Calculated properties

a film of WC(101̄0) (P6̄m2) on Y₂SiO₅(101̄) (C2/c) was studied in r2SCAN+rVV10, where its shortest interatomic distance across the interface equals 1.48 angstrom and its potential step due to the interface dipole equals 1.54 eV.
Ga₂In₃P₅(100) in I4̄m2, No. 119 (4.0 Å thick film) was studied in HSE06, where its theoretical energy band gap equals 2.23 eV.
NpMnSe₄ in P2/m, No. 10 was studied in r2SCAN+rVV10, where its magnitude of the spin contribution to the manganese magnetic moment in the presence of SOC equals 3.50 Bohr magnetons, its magnitude of the spin contribution to the neptunium magnetic moment in the presence of SOC equals 2.83 Bohr magnetons, its magnitude of the spin contribution to the selenium magnetic moment in the presence of SOC equals 0.16 Bohr magnetons and its total spin magnetization with SOC equals 5.89 μB per formula unit.
In₂GaZnAu₄Ba₂ in C222, No. 21 (biaxially strained by +2% in the (001) plane) was studied in HSE06, where its frequency of the lowest Γ-point optical mode (negative values denote imaginary frequencies) equals 25.01 cm⁻¹.
Within r2SCAN, GaPd₁₂Sc₃ in P4/mmm, No. 123 is found to have an imaginary part of the interband dielectric function at 3 eV of 14 and an imaginary part of the interband dielectric function at 5 eV of 7.3.
AuPt₂Sc in P4/mmm, No. 123 was studied in r2SCAN (remark: metallic, and in good metals electrons carry most of the heat), where its bulk-to-shear modulus ratio equals 2.35, its speed of longitudinal sound waves equals 4.38 km s⁻¹, its shear-wave speed cs equals 2.28 km s⁻¹, its mean sound velocity vm equals 2.55 km s⁻¹, its ΘD equals 299 K and its κph,min equals 0.77 W/(m·K).
Fe2RhSi in F-43m was studied in r2SCAN, where its bulk modulus equals 224 GPa.
Within r2SCAN+rVV10 shifted to the HSE06 gap, IrBrCl₂ in C2/m, No. 12 is found to have a n (λ = 589 nm, E at 3° to c) of 2.21, a refractive index at 589 nm for light polarized almost perpendicular to the bc plane of 2.41 and a refractive index at 589 nm for light polarized along b of 2.48.
Within r2SCAN+rVV10 shifted to the HSE06 gap, BiCaRbBr₆ in P312, No. 149 is found to have a n(0) of 1.90, an ε_inf of 3.59, a refractive index n (λ = 589 nm) of 1.97, a birefringence in the long-wavelength limit of 0.016, a double refraction for 589 nm light of 0.020 and a Vd of 17.
Within HSE06, VMg₂NaF₈ in Cmmm, No. 65 is found to have a theoretical smallest direct band-gap energy Eg,dir of 3.63 eV.
AlNaFr₂H₆ in Fm3̄m, No. 225 was studied in r2SCAN, where its hull distance equals 9 meV per atom, its density equals 4.97 g/cm³ and its heat of formation with spin-orbit effects included equals -0.280 eV per atom.
Ti3Sn7O20 in Cmmm was studied in r2SCAN, where its per-axis rms displacement of Ti atoms from equilibrium at 298 K equals 0.064 angstrom, its per-axis rms displacement of Sn atoms from equilibrium at 298 K equals 0.056 angstrom and its per-axis rms displacement of O atoms from equilibrium at 298 K equals 0.073 angstrom.
Within r2SCAN, Zn₂RhLa₂ in C2/m, No. 12 is found to have an electric field gradient Vzz at Rh of -16.2 ×10²¹ V/m² and an asymmetry parameter of the electric field gradient at Rh of 0.31.
Within r2SCAN+rVV10, a-Sb₃Te₇ (remark: a learned potential made the glass; its conductivities tend to be high) is found to have a minimum thermal conductivity at 300 K (Cahill-Pohl model) of 0.23 W/(m·K), a Cahill minimum lattice thermal conductivity κ_min at high temperature of 0.23 W/(m·K), a vL of 2.21 km s⁻¹ and a transverse sound speed cT of 1.16 km s⁻¹.
Within r2SCAN, RhLi₃O₄ in C2/m, No. 12 is found to have a total magnetic moment per atom of 0.00 μ_B/atom.
HgCdC₂O₆ in C2/c, No. 15 was studied in r2SCAN, where its electric field gradient Vzz at Cd equals 3.35 ×10²¹ V/m², its asymmetry parameter of the electric field gradient at Cd equals 0.37 and its asymmetry parameter of the electric field gradient at C equals 0.13.